DFT results

| Compound | Space group | Method | Result |
|---|---|---|---|
| LaYSeS | R3m | r²SCAN | electric field gradient V$_{zz}$ at La -1.68 ×10²¹ V/m²; η$_{Q}$(La) 0.00; La NQCC (absolute value) 8.36 MHz; highest NQR transition frequency for La 1.79 MHz; electric field gradient V$_{zz}$ at Y 0.37 ×10²¹ V/m²; η$_{Q}$(Y) 0.00 |
| Sc$_{3}$Cu$_{2}$Ge$_{4}$ | C2/m, No. 12 | r²SCAN | electric field gradient V$_{zz}$ at Cu 1.25 ×10²¹ V/m²; η$_{Q}$(Cu) 0.05; Cu NQCC (absolute value) 6.63 MHz; highest NQR transition frequency for Cu 3.31 MHz |
| Zr4GaAlC2 | P-6m2 | r²SCAN | electric field gradient V$_{zz}$ at Ga -17.5 ×10²¹ V/m²; η$_{Q}$(Ga) 0.00; Ga NQCC (absolute value) 72.5 MHz; highest NQR transition frequency for Ga 36.2 MHz; electric field gradient V$_{zz}$ at Al -5.37 ×10²¹ V/m²; η$_{Q}$(Al) 0.00 |
| Rb$_{2}$NiVS$_{4}$ | Fddd, No. 70 | r2SCAN+rVV10 | electric field gradient V$_{zz}$ at S 4.12 ×10²¹ V/m²; η$_{Q}$(S) 0.60; S NQCC (absolute value) 6.91 MHz; highest NQR transition frequency for S 3.66 MHz |
| SrCu$_{2}$GaSe$_{4}$ | I$\bar{4}$2m, No. 121 | r²SCAN | electric field gradient V$_{zz}$ at Sr 0.01 ×10²¹ V/m²; electric field gradient V$_{zz}$ at Cu 1.64 ×10²¹ V/m²; η$_{Q}$(Cu) 0.00; Cu NQCC (absolute value) 8.71 MHz; highest NQR transition frequency for Cu 4.36 MHz; electric field gradient V$_{zz}$ at Ga -0.12 ×10²¹ V/m² |
| Zn$_{2}$SnGeN$_{4}$ | Pmn2$_{1}$, No. 31 | r²SCAN | electric field gradient V$_{zz}$ at Zn -1.73 ×10²¹ V/m²; η$_{Q}$(Zn) 0.66; Zn NQCC (absolute value) 5.10 MHz; highest NQR transition frequency for Zn 1.43 MHz; electric field gradient V$_{zz}$ at Sn 4.17 ×10²¹ V/m²; η$_{Q}$(Sn) 0.46 |
| La$_{2}$Cu$_{4}$AuGa$_{3}$ | P$\bar{4}$m2, No. 115 | r²SCAN | electric field gradient V$_{zz}$ at La -4.48 ×10²¹ V/m²; η$_{Q}$(La) 0.29; La NQCC (absolute value) 22.3 MHz; highest NQR transition frequency for La 4.74 MHz |
| AgCuFeF$_{6}$ | C2/c, No. 15 | r2SCAN+U | electric field gradient V$_{zz}$ at Ag 2.59 ×10²¹ V/m²; η$_{Q}$(Ag) 0.49; electric field gradient V$_{zz}$ at Cu 28.6 ×10²¹ V/m²; η$_{Q}$(Cu) 0.02; Cu NQCC (absolute value) 152 MHz; highest NQR transition frequency for Cu 76.0 MHz |
| La2O2Te | I4/mmm | r²SCAN | electric field gradient V$_{zz}$ at La 10.0 ×10²¹ V/m²; η$_{Q}$(La) 0.00; La NQCC (absolute value) 49.9 MHz; highest NQR transition frequency for La 10.7 MHz; electric field gradient V$_{zz}$ at O 0.55 ×10²¹ V/m²; η$_{Q}$(O) 0.00 |
| Cs$_{2}$NaSmI$_{6}$ | Fm$\bar{3}$m, No. 225 | r2SCAN+rVV10 | electric field gradient V$_{zz}$ at Cs 0.00 ×10²¹ V/m²; electric field gradient V$_{zz}$ at Na 0.00 ×10²¹ V/m²; electric field gradient V$_{zz}$ at Sm 0.00 ×10²¹ V/m²; electric field gradient V$_{zz}$ at I 11.4 ×10²¹ V/m²; η$_{Q}$(I) 0.00; I NQCC (absolute value) 189 MHz |
| Ca$_{3}$PbTi$_{4}$O$_{12}$ | Pm, No. 6 | r²SCAN | electric field gradient V$_{zz}$ at Pb 11.6 ×10²¹ V/m²; η$_{Q}$(Pb) 0.62 |
| YAgZn$_{4}$ | P6/mmm, No. 191 | r²SCAN | electric field gradient V$_{zz}$ at Y -2.91 ×10²¹ V/m²; η$_{Q}$(Y) 0.00; electric field gradient V$_{zz}$ at Ag -2.52 ×10²¹ V/m²; η$_{Q}$(Ag) 0.00; electric field gradient V$_{zz}$ at Zn 3.98 ×10²¹ V/m²; η$_{Q}$(Zn) 0.00 |
| CrTi$_{3}$Te$_{8}$ | R$\bar{3}$m, No. 166 | r2SCAN+rVV10 | electric field gradient V$_{zz}$ at Cr -2.39 ×10²¹ V/m²; η$_{Q}$(Cr) 0.01; Cr NQCC (absolute value) 8.67 MHz; highest NQR transition frequency for Cr 4.33 MHz; electric field gradient V$_{zz}$ at Ti -2.80 ×10²¹ V/m²; η$_{Q}$(Ti) 0.05 |
| CsAcF$_{4}$ | P4/mmm, No. 123 | r²SCAN | electric field gradient V$_{zz}$ at Cs -16.3 ×10²¹ V/m²; η$_{Q}$(Cs) 0.00; Cs NQCC (absolute value) 1.35 MHz; highest NQR transition frequency for Cs 0.289 MHz; electric field gradient V$_{zz}$ at Ac 17.3 ×10²¹ V/m²; η$_{Q}$(Ac) 0.00 |
| V$_{2}$Ni$_{9}$Sb | P4/mmm, No. 123 | r²SCAN | electric field gradient V$_{zz}$ at V 0.58 ×10²¹ V/m²; η$_{Q}$(V) 0.00; V NQCC (absolute value) 0.725 MHz; highest NQR transition frequency for V 0.155 MHz; electric field gradient V$_{zz}$ at Sb 4.28 ×10²¹ V/m²; η$_{Q}$(Sb) 0.00 |
| C$_{9}$H$_{5}$BrO$_{2}$ | P2$_{1}$, No. 4 | r2SCAN+rVV10 | electric field gradient V$_{zz}$ at Br 73.4 ×10²¹ V/m²; η$_{Q}$(Br) 0.05; Br NQCC (absolute value) 548 MHz; highest NQR transition frequency for Br 274 MHz |
| Sc$_{6}$NiSe$_{2}$ | P$\bar{6}$2m, No. 189 | r²SCAN | electric field gradient V$_{zz}$ at Ni 8.10 ×10²¹ V/m²; η$_{Q}$(Ni) 0.00; Ni NQCC (absolute value) 31.7 MHz; highest NQR transition frequency for Ni 15.9 MHz; electric field gradient V$_{zz}$ at Se -6.00 ×10²¹ V/m²; η$_{Q}$(Se) 0.00 |
| Ta2Rh9Zn | P4/mmm | r²SCAN | electric field gradient V$_{zz}$ at Ta -1.41 ×10²¹ V/m²; η$_{Q}$(Ta) 0.00; Ta NQCC (absolute value) 108 MHz; highest NQR transition frequency for Ta 23.1 MHz; electric field gradient V$_{zz}$ at Zn 1.24 ×10²¹ V/m²; η$_{Q}$(Zn) 0.00 |
| InGa2 | Imma | r²SCAN | electric field gradient V$_{zz}$ at In 2.43 ×10²¹ V/m²; η$_{Q}$(In) 0.64; In NQCC (absolute value) 45.4 MHz; highest NQR transition frequency for In 7.31 MHz; electric field gradient V$_{zz}$ at Ga 4.47 ×10²¹ V/m²; η$_{Q}$(Ga) 0.75 |
| LaPt$_{3}$Ge$_{2}$ | P6$_{3}$/mmc, No. 194 | r²SCAN | electric field gradient V$_{zz}$ at La -3.35 ×10²¹ V/m²; η$_{Q}$(La) 0.00; La NQCC (absolute value) 16.7 MHz; highest NQR transition frequency for La 3.57 MHz; electric field gradient V$_{zz}$ at Ge 4.62 ×10²¹ V/m²; η$_{Q}$(Ge) 0.00 |
| MgH4S2I2 | Cmm2 | r2SCAN+rVV10 | electric field gradient V$_{zz}$ at Mg -0.55 ×10²¹ V/m²; η$_{Q}$(Mg) 0.12; Mg NQCC (absolute value) 2.62 MHz; highest NQR transition frequency for Mg 0.785 MHz; electric field gradient V$_{zz}$ at H 1.98 ×10²¹ V/m²; η$_{Q}$(H) 0.12 |
| PtGe$_{2}$Te$_{2}$S$_{2}$ | C2/m, No. 12 | r2SCAN+rVV10 | electric field gradient V$_{zz}$ at S -14.1 ×10²¹ V/m²; η$_{Q}$(S) 0.83; S NQCC (absolute value) 23.7 MHz; highest NQR transition frequency for S 13.1 MHz |
| Ba(NH$_{3}$)(BH$_{4}$)$_{2}$ | Pnma, No. 62 | r²SCAN | electric field gradient V$_{zz}$ at Ba -6.87 ×10²¹ V/m²; η$_{Q}$(Ba) 0.12; Ba NQCC (absolute value) 39.2 MHz; highest NQR transition frequency for Ba 19.7 MHz; electric field gradient V$_{zz}$ at N -7.30 ×10²¹ V/m²; η$_{Q}$(N) 0.03 |
| Ni$_{2}$RhCu | P4/mmm, No. 123 | r²SCAN | electric field gradient V$_{zz}$ at Cu 0.72 ×10²¹ V/m²; η$_{Q}$(Cu) 0.00; Cu NQCC (absolute value) 3.83 MHz; highest NQR transition frequency for Cu 1.92 MHz |
| AsI$_{3}$F$_{6}$ | P$\bar{1}$, No. 2 | r2SCAN+rVV10 | electric field gradient V$_{zz}$ at As -2.06 ×10²¹ V/m²; η$_{Q}$(As) 0.43; As NQCC (absolute value) 15.5 MHz; highest NQR transition frequency for As 7.99 MHz |
| Ag$_{2}$MnGeTe$_{4}$ | I$\bar{4}$2m, No. 121 | r2SCAN+rVV10 | electric field gradient V$_{zz}$ at Ag -2.57 ×10²¹ V/m²; η$_{Q}$(Ag) 0.02; electric field gradient V$_{zz}$ at Mn 2.66 ×10²¹ V/m²; η$_{Q}$(Mn) 0.01; Mn NQCC (absolute value) 21.2 MHz; highest NQR transition frequency for Mn 6.36 MHz |
| K3Li2PtF9 | P-3m1 | r²SCAN | electric field gradient V$_{zz}$ at Li 0.197 ×10²¹ V/m²; η$_{Q}$(Li) 0.00; Li NQCC (absolute value) 0.191 MHz; highest NQR transition frequency for Li 0.095 MHz |
| Rh$_{4}$Ir$_{3}$Cu | C2/m, No. 12 | r²SCAN | electric field gradient V$_{zz}$ at Cu -0.86 ×10²¹ V/m²; η$_{Q}$(Cu) 0.81; Cu NQCC (absolute value) 4.57 MHz; highest NQR transition frequency for Cu 2.53 MHz |
| ScMg$_{2}$Pd$_{9}$ | P4/mmm, No. 123 | r²SCAN | electric field gradient V$_{zz}$ at Sc -0.28 ×10²¹ V/m²; η$_{Q}$(Sc) 0.00; Sc NQCC (absolute value) 1.50 MHz; highest NQR transition frequency for Sc 0.322 MHz; electric field gradient V$_{zz}$ at Mg 0.01 ×10²¹ V/m² |
| Ti$_{3}$Pd$_{4}$In | Pmma, No. 51 | r²SCAN | electric field gradient V$_{zz}$ at In 2.25 ×10²¹ V/m²; η$_{Q}$(In) 0.68; In NQCC (absolute value) 42.1 MHz; highest NQR transition frequency for In 6.74 MHz |
| AmSbO4 | P21/c | r²SCAN | electric field gradient V$_{zz}$ at Sb 5.72 ×10²¹ V/m²; η$_{Q}$(Sb) 0.17; Sb NQCC (absolute value) 75.1 MHz; highest NQR transition frequency for Sb 22.4 MHz |
| GdHBrCl | P$\bar{3}$m1, No. 164 | r2SCAN+rVV10 | electric field gradient V$_{zz}$ at Gd 11.3 ×10²¹ V/m²; η$_{Q}$(Gd) 0.00; Gd NQCC (absolute value) 346 MHz; highest NQR transition frequency for Gd 173 MHz; electric field gradient V$_{zz}$ at H -0.51 ×10²¹ V/m²; η$_{Q}$(H) 0.00 |